Computed values

Within GGA-PBEsol, ordered Na1.75Li0.25Se (P-43m, No. 215) is found to have a cell volume (12 atoms) of 299.1 Å³.

Within EAM (force field), TiCoAl2 (Fm-3m) is found to have a unit-cell volume of 251.3 Å³, a number of formula units Z of 4 and a volume per atom of 15.71 Å³.

Within r²SCAN, CuFeSc2O5 (P-6m2, No. 187) is found to have a conventional cell volume (9 atoms) of 107.5 Å³ and a volume per atom of 11.94 Å³.

In6Br5Cl (Immm, No. 71) was studied in r²SCAN+rVV10, where its unit cell volume equals 711.4 Å³, its number of formula units Z equals 2 and its volume per atom equals 29.64 Å³.

Within r²SCAN, TaV3Co4Si4 (Pm, No. 6) is found to have a unit cell volume of 145.3 Å³ and a number of formula units Z of 1.

CdAuP (P6_3/mmc, No. 194) was studied in MACE-MPA-0 (machine-learned potential), where its unit cell volume equals 123.2 Å³ and its number of atoms in the cell equals 6.

MnSc7Br12 (R-3, No. 148) was studied in r²SCAN+rVV10, where its unit cell volume (hexagonal axes) equals 1572 Å³, its number of atoms in the cell equals 60 and its volume per atom equals 26.20 Å³.

Within r²SCAN, MnFeCo4Ge2 (P4/mmm) is found to have a unit cell volume of 92.24 Å³ and a number of atoms in the cell of 8.

Within r²SCAN, Ti4CO (P2/m, No. 10) is found to have a unit cell volume of 75.47 Å³ and a number of formula units Z of 1.

BiNbO4 (Cm) was studied in GGA-PBEsol, where its unit-cell volume equals 182.4 Å³ and its number of formula units Z equals 2.

Within optB86b-vdW, tetragonal WSi2 (I4/mmm) is found to have a unit cell volume of 81.60 Å³ and a number of formula units Z of 2.

Sr2HfSnO6 (I4/m, No. 87) was studied in SevenNet-l3i5 (machine-learned potential), where its cell volume V equals 276.9 Å³ and its number of atoms in the cell equals 20.

B2 RuAl (Pm-3m) was studied in HSE, where its cell volume V equals 26.20 Å³ and its number of formula units Z equals 1.

Hf2AgIn (P4/mmm, No. 123) was studied in GGA-PBEsol, where its unit cell volume equals 78.97 Å³, its number of formula units Z equals 1 and its volume per atom equals 19.74 Å³.

Within r²SCAN+rVV10, Li5Pb6 (Immm, No. 71) is found to have a conventional cell volume (22 atoms) of 503.8 Å³ and a volume per atom of 22.90 Å³.

Bi3SbS3Te3 (Pm) was studied in HSE06+D3(BJ), where its unit-cell volume equals 279.6 Å³ and its number of formula units Z equals 1.

Ba2CuAgCd2S5 (Cm) was studied in SG4, where its unit cell volume equals 494.4 Å³, its number of formula units Z equals 2 and its volume per atom equals 22.47 Å³.

Within PET-OMat-S (machine-learned potential), Al is found to have a unit cell volume (4 atoms) of 65.70 Å³.

Within GGA-PBEsol, SiSnO4 (P2_1/c, No. 14) is found to have a volume of the conventional unit cell of 118.2 Å³ and a number of formula units Z of 2.

BaSr2CaSe4 (Cmmm, No. 65) was studied in PBEsol0+SOC, where its unit-cell volume equals 479.4 Å³ and its number of formula units Z equals 2.

Sc2CF2 (R-3m, No. 166) was studied in r²SCAN+D3(BJ), where its conventional cell volume (hexagonal axes) equals 194.6 Å³ and its number of formula units Z equals 3.

Sc4RhPd2In (R-3m) was studied in r²SCAN, where its unit cell volume (hexagonal axes, 24 atoms) equals 448.1 Å³.

SrHfCO (R3m, No. 160) was studied in GGA-PBE, where its volume of the conventional unit cell (hexagonal axes) equals 182.0 Å³ and its number of formula units Z equals 3.

LaLuO3 (P3m1, No. 156) was studied in GGA-PBE, where its conventional cell volume (Z = 1) equals 74.74 Å³.